First-principles data

rhombohedral Ta<sub>3</sub>Fe<sub>8</sub>Pt (R3m)
functional: r²SCAN
number of electrons in occupied 5d states per Ta atom: 4.1
band center ε_5d − E<sub>F</sub> of occupied Ta states: -2.81 eV
number of electrons in occupied 3d states per Fe atom: 6.8
band center ε_3d − E<sub>F</sub> of occupied Fe states: -2.68 eV
number of electrons in occupied 5d states per Pt atom: 8.9
band center ε_5d − E<sub>F</sub> of occupied Pt states: -3.97 eV

rhombohedral LaHf<sub>2</sub>Ni<sub>9</sub> (R-3m)
functional: r²SCAN
number of electrons in occupied 5d states per La atom: 2.7
band center ε_5d − E<sub>F</sub> of occupied La states: -2.85 eV
number of electrons in occupied 4f states per La atom: 0.3
band center ε_4f − E<sub>F</sub> of occupied La states: -1.82 eV
number of electrons in occupied 5d states per Hf atom: 3.1
band center ε_5d − E<sub>F</sub> of occupied Hf states: -2.92 eV

monoclinic Ge<sub>2</sub>AsTe<sub>4</sub> (C2/m)
functional: r²SCAN+rVV10
number of electrons in occupied 4s states per Ge atom: 1.8
band center ε_4s − E<sub>F</sub> of occupied Ge states: -7.69 eV
number of electrons in occupied 4p states per Ge atom: 2.3
band center ε_4p − E<sub>F</sub> of occupied Ge states: -4.22 eV
number of electrons in occupied 4s states per As atom: 1.9
band center ε_4s − E<sub>F</sub> of occupied As states: -10.88 eV

rhombohedral NaGa<sub>3</sub>Te<sub>5</sub> (R32)
functional: r²SCAN+rVV10
number of electrons in occupied 4s states per Ga atom: 1.2
barycentre of the filled part of the Ga 4s band referenced to the valence band edge E<sub>v</sub>: -6.78 eV
number of electrons in occupied 4p states per Ga atom: 1.9
number of electrons in occupied 5s states per Te atom: 1.7
barycentre of the filled part of the Te 5s band referenced to the valence band edge E<sub>v</sub>: -10.66 eV
number of electrons in occupied 5p states per Te atom: 4.3

Rb2TlCdBr6 (P21/c)
functional: r²SCAN+rVV10
number of electrons in occupied 4p states per Rb atom: 6.0
band center ε_4p − E<sub>F</sub> of occupied Rb states: -10.28 eV
number of electrons in occupied 6s states per Tl atom: 1.6
band center ε_6s − E<sub>F</sub> of occupied Tl states: -4.88 eV
number of electrons in occupied 6p states per Tl atom: 1.2
number of electrons in occupied 4d states per Cd atom: 10

orthorhombic Sb<sub>4</sub>S<sub>5</sub>Cl<sub>2</sub> (Pnma)
functional: r²SCAN+rVV10
number of electrons in occupied 5s states per Sb atom: 1.8
barycentre of the filled part of the Sb 5s band referenced to the valence band edge E<sub>v</sub>: -8.05 eV
number of electrons in occupied 5p states per Sb atom: 2.3
number of electrons in occupied 3p states per S atom: 4.6
barycentre of the filled part of the S 3p band referenced to the valence band edge E<sub>v</sub>: -2.43 eV
number of electrons in occupied 3p states per Cl atom: 5.5

tetragonal BaCoSn<sub>3</sub> (I4mm)
functional: r²SCAN
number of electrons in occupied 5p states per Sn atom: 2.9
band center ε_5p − E<sub>F</sub> of occupied Sn states: -2.62 eV

Ca2Pd3CuSn4 (P-4m2)
functional: r²SCAN
number of electrons in occupied 5p states per Sn atom: 3.1
band center ε_5p − E<sub>F</sub> of occupied Sn states: -2.89 eV

cubic pyrochlore Cd<sub>2</sub>Re<sub>2</sub>O<sub>7</sub>
functional: r²SCAN
number of electrons in occupied 4d states per Cd atom: 9.9
band center ε_4d − E<sub>F</sub> of occupied Cd states: -8.24 eV
number of electrons in occupied 5d states per Re atom: 4.3
band center ε_5d − E<sub>F</sub> of occupied Re states: -4.96 eV
number of electrons in occupied 2p states per O atom: 5.0
band center ε_2p − E<sub>F</sub> of occupied O states: -4.91 eV

rhombohedral GdSiO (R-3m)
functional: r²SCAN
number of electrons in occupied 2p states per O atom: 4.8
barycentre of the filled part of the O 2p band referenced to the valence band edge E<sub>v</sub>: -4.94 eV

Sc4Pd2PtAg (R-3m)
functional: r²SCAN
number of electrons in occupied 4d states per Ag atom: 9.7
band center ε_4d − E<sub>F</sub> of occupied Ag states: -5.61 eV

LaTa2Ir2 (I4/mmm)
functional: r²SCAN
number of electrons in occupied 5d states per La atom: 2.2
band center ε_5d − E<sub>F</sub> of occupied La states: -2.41 eV
number of electrons in occupied 4f states per La atom: 0.2
band center ε_4f − E<sub>F</sub> of occupied La states: -2.03 eV
number of electrons in occupied 5d states per Ta atom: 3.9
band center ε_5d − E<sub>F</sub> of occupied Ta states: -3.01 eV